When Hf2V2W3 (space group #166) (same cell size and shape as Ti2V2W3) is calculated with DFT-r2SCAN, the avg. NN distance rNN is 2.609 angstrom and the mean distance between the hafnium site and the 14 closest atoms is 2.893 angstrom.
When Cd3PbS2Te2 (space group #6) (same cell size and shape as Cd3HgS2Te2) is calculated with DFT-HSE06, the avg. NN distance rNN is 2.665 angstrom and the mean distance between the lead site and the 4 closest atoms is 2.938 angstrom.
We ran DFT-r2SCAN on tetragonal YC2 (space group I4/mmm) (+2% biaxial strain in the (001) plane, other dimensions held) and found that its avg. NN distance rNN is 1.677 angstrom, its shortest C–neighbor distance in the first coordination shell is 1.293 angstrom and its maximum distance from C to its first-shell neighbors is 1.293 angstrom.
We ran rVV10 on Sn3Se2Te4 (space group #164) (same cell size and shape as Zr3Se2Te4) and found that its avg. NN distance rNN is 2.932 angstrom and its mean distance between the tin site and the 6 closest atoms is 2.936 angstrom.
We ran DFT-r2SCAN on the (100) surface of YbNi2P2 (space group I4/mmm) (11.5 Å film) and found that its avg. NN distance rNN is 2.350 angstrom, its film thickness (nucleus to nucleus) is 9.773 angstrom and its separation of the closest pair of atoms is 2.168 angstrom.
When CsLi2BiBr6 (space group #148) (under biaxial strain of +1% in the (10-10) plane, other dimensions fixed) is calculated with DFT-r2SCAN, the avg. NN distance rNN is 2.859 angstrom, the shortest Br–neighbor distance in the first coordination shell is 2.749 angstrom and the maximum distance from Br to its first-shell neighbors is 2.877 angstrom.
When the (11-20) facet of Ga3AlP2Sb2 (space group #156) (6.1 Å thick) is calculated with DFT-r2SCAN, the avg. NN distance rNN is 2.413 angstrom, the film thickness (nucleus to nucleus) is 4.878 angstrom and the separation of the closest pair of atoms is 2.305 angstrom.
We ran DFT-r2SCAN on the (11-20) facet of AlB2-type tantalum diboride (9.3 Å thick) and found that its avg. NN distance rNN is 1.983 angstrom, its film thickness (nucleus to nucleus) is 7.758 angstrom and its separation of the closest pair of atoms is 1.747 angstrom.
When NaSnGaF6 (space group #143) (same cell size and shape as InSnGaF6) is calculated with rVV10, the avg. NN distance rNN is 2.036 angstrom and the mean distance between the sodium site and the 6 closest atoms is 2.595 angstrom.
We ran DFT-HSE06 on the (110) facet of calcium pyrovanadate (Ca2V2O7) (space group #12) (5.6 Å thick) and found that its avg. NN distance rNN is 1.790 angstrom, its film thickness (nucleus to nucleus) is 4.381 angstrom and its separation of the closest pair of atoms is 1.659 angstrom.
We ran DFT-PBEsol on LaTlS2 (space group #166) (same cell size and shape as ErTlS2) and found that its avg. NN distance rNN is 2.854 angstrom and its mean distance between the lanthanum site and the 6 closest atoms is 2.790 angstrom.
We ran r2SCAN+rVV10 on ZrS2O8 (space group #12) (same cell size and shape as PtS2O8) and found that its avg. NN distance rNN is 1.520 angstrom and its mean distance between the zirconium site and the 6 closest atoms is 2.102 angstrom.
When LuCuBi2 (space group P4/nmm) (on the lattice of LuCuSb2) is calculated with DFT-r2SCAN, the avg. NN distance rNN is 2.869 angstrom and the first-shell ⟨d⟩ at the Bi site is 2.990 angstrom.
We ran DFT-r2SCAN on InGa2 (space group #139) (under biaxial strain of +3% in the (001) plane, other dimensions fixed) (remark: doubtful: the k-mesh, or the interpolation on it, may be too coarse) and found that its avg. NN distance rNN is 2.970 angstrom, its shortest Ga–neighbor distance in the first coordination shell is 2.864 angstrom and its maximum distance from Ga to its first-shell neighbors is 3.483 angstrom.
We ran DFT-r2SCAN on Zn2SbTi3O8 (space group #166) (same cell size and shape as Zn2SbNi3O8) and found that its avg. NN distance rNN is 1.947 angstrom and its mean distance between the titanium site and the 6 closest atoms is 2.022 angstrom.
We ran DFT-r2SCAN on Ga2NAs (space group #115) (strained +3% in shear between [110] and [001]) and found that its avg. NN distance rNN is 2.158 angstrom, its shortest Ga–neighbor distance in the first coordination shell is 2.023 angstrom and its maximum distance from Ga to its first-shell neighbors is 2.374 angstrom.